First-principles data

cubic TaCo (space group Pm-3m)
functional: DFT (PBEsol)
unit cell volume: 27.88 Å³
number of formula units Z: 1

monoclinic HfZr2TiO8 (space group Pm)
functional: rev-vdW-DF2
unit cell volume: 241.4 Å³
number of atoms in the cell: 12
volume per atom: 20.11 Å³

tetragonal Hg2GeS4 (space group I-42m)
functional: hybrid DFT (HSE06)
unit cell volume (Z = 2): 359.7 Å³

tetragonal KRuF2Cl2 (space group P4/mmm)
functional: DFT (r2SCAN)
unit cell volume: 126.0 Å³
number of formula units Z: 1

cubic MgLaScCd (space group F-43m)
functional: DFT (PBEsol)
unit cell volume (Z = 4): 409.5 Å³

Mg2CdSnO4 (space group Imm2)
functional: DFT (PBEsol)
unit cell volume: 256.0 Å³
number of formula units Z: 2

hexagonal Mo4Co3 (space group P6/mmm)
functional: DFT (r2SCAN)
unit cell volume: 94.15 Å³
number of atoms in the cell: 7

tetragonal Pd4Ag5 (space group I4/mmm)
functional: DFT (r2SCAN)
unit cell volume (18 atoms): 291.3 Å³

La2Fe2AlSiC (space group Cm)
functional: PET-OMat-S (machine-learned potential)
unit cell volume (14 atoms): 256.9 Å³
volume per atom: 18.35 Å³

trigonal Mo2Al (space group P-3m1)
functional: DFT (LDA)
unit cell volume: 44.46 Å³
number of atoms in the cell: 3
volume per atom: 14.82 Å³

orthorhombic Hf2Zr3Rh3 (space group Immm)
functional: DFT (r2SCAN)
unit cell volume: 298.2 Å³
number of atoms in the cell: 16

orthorhombic HfZrB4 (space group Pmmm)
functional: DFT (LDA)
unit cell volume: 58.12 Å³
number of formula units Z: 1

orthorhombic Cr2TiO5 (space group Cmcm)
functional: r2SCAN+U
unit cell volume: 353.6 Å³
number of formula units Z: 4
volume per atom: 11.05 Å³

monoclinic Hg3AsI3 (space group Pm)
functional: DFT (PBEsol)
unit cell volume (7 atoms): 255.3 Å³

orthorhombic NbPd2 (space group Immm)
functional: hybrid DFT (HSE06)
unit cell volume: 92.69 Å³
number of formula units Z: 2

tetragonal Zr2GeSiO8 (space group I-4)
functional: DFT (PBE)
unit cell volume: 249.8 Å³
number of atoms in the cell: 24